DFT results

| crystal | symmetry | theory | result |
|---|---|---|---|
| Fe2P2O7 | #14 | Boltzmann equation in r²SCAN+U | proportion of κ_lat due to intermode phonon tunnelling at 300 K (Boltzmann transport, r²SCAN+U) 32.49 %; mean phonon Γ/ω (r2SCAN+U, 300 K) 7.2 % |
| α-Cu3V2O8 | P-1 | Boltzmann equation in r²SCAN+U | proportion of κ_lat due to intermode phonon tunnelling at 300 K (Boltzmann transport, r²SCAN+U) 15.00 %; mean relative phonon linewidth at 300 K (BTE, r2SCAN+U) 4.00 % |